{"compound": "orthorhombic NaH2SI", "space_group": "Pmma", "method": "r2SCAN+rVV10", "electron mass (along c) [m_e]": 0.31, "electron mass (along b) [m_e]": 0.39, "electron mass (along a) [m_e]": 0.46}
{"compound": "monoclinic Li5AlSi2O8", "space_group": "C2", "method": "DFT (r2SCAN)", "electron mass (along b) [m_e]": 0.53, "electron mass (at 15° from [101]) [m_e]": 0.56, "electron mass (at 24° from [10−1]) [m_e]": 0.59}
{"compound": "trigonal Sr2CdI6", "space_group": "P-31m", "method": "r2SCAN+rVV10", "electron mass (in the ab plane) [m_e]": 0.53, "electron mass (along c) [m_e]": 0.54}
{"compound": "rhombohedral Na6TiBr8", "space_group": "R-3m", "method": "r2SCAN+U+rVV10", "electron mass (in the ab plane) [m_e]": 8.8, "electron mass (along c) [m_e]": 27}
{"compound": "monoclinic MoP2O7", "space_group": "P21", "method": "r2SCAN+U", "electron mass (along a) [m_e]": 2.7, "electron mass (along b) [m_e]": 22}
{"compound": "monoclinic Bi2Te2O7", "space_group": "C2/m", "method": "DFT (r2SCAN)", "electron mass (at 31° from the normal to the ab plane) [m_e]": 0.50, "electron mass (at 31° from a) [m_e]": 0.87, "electron mass (along b) [m_e]": 1.2}
{"compound": "triclinic K2RaBr6", "space_group": "P-1", "method": "r2SCAN+rVV10", "electron mass (at 19° from [1−10]) [m_e]": 2.3, "electron mass (at 12° from [110]) [m_e]": 14, "electron mass (at 5° from the normal to the ab plane) [m_e]": 44}
{"compound": "Sr2ScTaS6", "space_group": "P21/c", "method": "DFT (r2SCAN)", "electron mass (at 4° from the normal to the ab plane) [m_e]": 0.33, "electron mass (along b) [m_e]": 0.53, "electron mass (at 4° from a) [m_e]": 0.61}
{"compound": "AgPdCl4", "space_group": "P-1", "method": "r2SCAN+rVV10", "electron mass (at 17° from b) [m_e]": 2.0, "electron mass (at 19° from [1−11]) [m_e]": 7.2, "electron mass (at 32° from the normal to the bc plane) [m_e]": 22}
{"compound": "orthorhombic Cu2VO4(OH)", "space_group": "P212121", "method": "DFT (r2SCAN)", "electron mass (along b) [m_e]": 9.5, "electron mass (along a) [m_e]": 42}
{"compound": "rhombohedral BaMnMo2O8", "space_group": "R-3", "method": "r2SCAN+U", "electron mass (in the ab plane) [m_e]": 8.8, "electron mass (along c) [m_e]": 19}
{"compound": "rhombohedral KOsCl6", "space_group": "R-3", "method": "r2SCAN+rVV10", "electron mass (in the ab plane) [m_e]": 9.1, "electron mass (along c) [m_e]": 7.6}
{"compound": "hexagonal CuCr2O4H", "space_group": "P-6m2", "method": "r2SCAN+U", "electron mass (in the ab plane) [m_e]": 1.5, "electron mass (along c) [m_e]": 2.0}
{"compound": "trigonal CsYMnBr6", "space_group": "P312", "method": "r2SCAN+U+rVV10", "electron mass (in the ab plane) [m_e]": 1.7, "electron mass (along c) [m_e]": 7.6}
{"compound": "In4Sn3O12", "space_group": "P1", "method": "DFT (r2SCAN)", "electron mass (at 6° from [10−1]) [m_e]": 0.21, "electron mass (across that direction) [m_e]": 0.20}
{"compound": "monoclinic AgMg3(CO3)4", "space_group": "C2", "method": "DFT (r2SCAN)", "electron mass (at 3° from a) [m_e]": 3.3, "electron mass (at 3° from the normal to the ab plane) [m_e]": 34, "electron mass (along b) [m_e]": 34}